Simulation summary

Calculations on a self-localized hole in CaS4Y2 (No. 62) with DFT-r2SCAN (remark: no self-trapped carrier was found) yield a self-trapping energy E_ST of 0.00 eV.
With r2SCAN+rVV10, we obtain for a self-trapped hole in SbSiTe3 (R-3) (remark: no self-trapped carrier was found) a self-trapping energy E_ST of 0.00 eV.
With r2SCAN+rVV10, we obtain for a self-localized electron in C14H14BrNO5 (No. 4) a self-trapping energy E_ST of 0.59 eV, a trap level below the conduction band edge of 1.29 eV, a lattice deformation energy of 0.70 eV and a hopping barrier of 0.26 eV.
With r2SCAN+rVV10, we obtain for a self-localized hole in BiCuO2 (No. 11) (remark: no self-trapped carrier was found) a self-trapping energy E_ST of 0.00 eV.
With r2SCAN+rVV10, we obtain for a self-localized hole in Mg2Te3Zn (No. 9) (remark: no self-trapped carrier was found) a self-trapping energy E_ST of 0.00 eV.
Calculations on a self-localized hole in anhydrous calcium tartrate (No. 15) with r2SCAN+rVV10 yield a self-trapping energy E_ST of 0.78 eV, an E_t − E_v of 2.49 eV, a lattice deformation energy of 1.71 eV and a hopping barrier of 0.35 eV.
Calculations on a self-localized electron in ordered In0.5Ga0.5N (No. 26) with DFT-r2SCAN (remark: no self-trapped carrier was found) yield a self-trapping energy E_ST of 0.00 eV.
Calculations on a self-localized electron in As4CdGe2Mg (No. 82) with r2SCAN+rVV10 (remark: no self-trapped carrier was found) yield a self-trapping energy E_ST of 0.00 eV.
With r2SCAN+rVV10, we obtain for a self-localized electron in HgNa4P2 (No. 166) (remark: no self-trapped carrier was found) a self-trapping energy E_ST of 0.00 eV.
Calculations on a self-localized electron in O8P2SnSrZn (No. 2) with DFT-r2SCAN yield a self-trapping energy E_ST of 1.11 eV, a trap level below the conduction band edge of 2.59 eV and a lattice deformation energy of 1.48 eV.
With DFT-r2SCAN, we obtain for a self-trapped hole in Zn2GeSiN4 (P21) (remark: no self-trapped carrier was found) a self-trapping energy E_ST of 0.00 eV.
Calculations on a self-trapped electron in Al4CO4 (Cmc21) with DFT-r2SCAN (remark: no self-trapped carrier was found) yield a self-trapping energy E_ST of 0.00 eV.
With r2SCAN+rVV10, we obtain for a self-localized hole in Al2Cs3Sb3 (No. 11) (remark: no self-trapped carrier was found) a self-trapping energy E_ST of 0.00 eV.
With r2SCAN+rVV10, we obtain for a self-trapped electron in C14H14Cl2N4Zn (P21) a self-trapping energy E_ST of 0.22 eV, a trap level below the conduction band edge of 0.60 eV and a lattice deformation energy of 0.38 eV.
Calculations on a self-localized hole in GeO6S2 (No. 14) with DFT-r2SCAN yield a self-trapping energy E_ST of 1.32 eV, an E_t − E_v of 3.11 eV, a lattice deformation energy of 1.79 eV and a hopping barrier of 0.59 eV.
Calculations on a self-localized hole in trizinc diarsenate (No. 14) with DFT-r2SCAN yield a self-trapping energy E_ST of 0.72 eV, an E_t − E_v of 2.33 eV and a lattice deformation energy of 1.61 eV.